1. orthorhombic Ni₁₀S₃SeSi₂ (Amm2, #38): r2SCAN+D3(BJ) volume of the unit cell 418.4 Å³, number of formula units Z 2